Calculated properties

Fr₂LiScBr₂Cl₄ (I4/mmm) was studied in r2SCAN meta-GGA, where its cell volume (20 atoms) equals 595.1 Å³.
the Zr-Ta-Ir compound ZrTa₅Ir₂ (P4̄m2) was studied in DFT (PBEsol), where its cell volume (8 atoms) equals 136.6 Å³.
gillespite I (BaFeSi₄O₁₀) was studied in revPBE, where its cell volume (64 atoms) equals 972.2 Å³.
ZrVS₂Se₂ (P2/m) was studied in rev-vdW-DF2, where its cell volume (Z = 1) equals 125.3 Å³.
the Ru-Ir-Ni-Al compound RuIrNi₂Al₄ (Pmm2) was studied in r2SCAN meta-GGA, where its cell volume equals 100.9 Å³ and its number of formula units Z equals 1.
CrAs (chromium monoarsenide) (P6₃/mmc) was studied in DFT (PBE), where its cell volume (4 atoms) equals 64.88 Å³.
Within r2SCAN meta-GGA, ordered Hf₀.₂₅Ti₀.₇₅O₂ (Immm) is found to have a cell volume of 262.5 Å³ and a number of atoms in the cell of 24.
orthorhombic divanadium pentoxide (Pmmn) was studied in DFT (PBEsol), where its cell volume equals 174.9 Å³ and its number of atoms in the cell equals 14.
the magnesium cadmium sulfide MgCd₃S₄ (Amm2) was studied in PBE+D3(BJ), where its cell volume equals 388.0 Å³, its number of formula units Z equals 2 and its volume per atom equals 24.25 Å³.
Within CHGNet 0.3.0 (machine-learned potential), the copper iron vanadium oxide CuFeV₄O₁₂ (P1̄) is found to have a cell volume of 240.5 Å³ and a number of atoms in the cell of 18.
Within r2SCAN meta-GGA, the Ti-Rh-Ga compound Ti₆RhGa₅ (P4/mmm) is found to have a cell volume (12 atoms) of 185.0 Å³.
Within PET-OMAD-S (machine-learned potential), Heusler LuPd₂In (Fm3̄m) is found to have a cell volume of 290.3 Å³, a number of formula units Z of 4 and a volume per atom of 18.14 Å³.
Within r2SCAN meta-GGA, the Mg-Ni-Sn compound MgNiSn₂ (Cmmm) is found to have a cell volume (Z = 2) of 169.1 Å³.
the Sr-Pt-In compound SrPt₂In₂ (I4/mmm) was studied in BLYP, where its cell volume (Z = 2) equals 252.5 Å³.
Within r²SCAN+SOC, LaAuGa6 (P4/mmm) is found to have a cell volume (8 atoms) of 157.0 Å³ and a volume per atom of 19.62 Å³.
Within DFT (PBEsol), Mg₂SSe (I4₁/amd) is found to have a cell volume of 300.6 Å³ and a number of formula units Z of 4.
Within DFT (PBEsol), Ag₂In₄BiSbS₄ (C222) is found to have a cell volume (24 atoms) of 663.4 Å³.
Within PBE+U, the barium titanium manganese oxide Ba₄Ti₂MnO₁₀ (I4/mmm) is found to have a cell volume (34 atoms) of 477.7 Å³.
kochkarite (PbBi4Te7) (P-3m1) was studied in PET-OMAD-S+D3(BJ) (machine-learned potential), where its cell volume (12 atoms) equals 379.0 Å³.
the scandium yttrium aluminum nitride Sc₃YAl₂N₆ (C2/m) was studied in MACE-MPA-0 (machine-learned potential), where its cell volume (Z = 2) equals 269.3 Å³.
MgCd₄TeS₄ (Imm2) was studied in PET-OMat-S (machine-learned potential), where its cell volume equals 548.3 Å³, its number of formula units Z equals 2 and its volume per atom equals 27.41 Å³.
Within vdW-DF2, the titanium zirconium tin sulfide TiZrSnS₆ (Cm) is found to have a cell volume of 437.7 Å³ and a number of formula units Z of 2.
Within PET-OMAD-S (machine-learned potential), the thallium copper hafnium selenide TlCuHfSe₃ (Cmcm) is found to have a cell volume (Z = 4) of 544.0 Å³ and a volume per atom of 22.67 Å³.
Within DFT (PBEsol), the cesium selenide Cs₂Se₃ (Cmc2₁) is found to have a cell volume of 719.7 Å³ and a number of formula units Z of 4.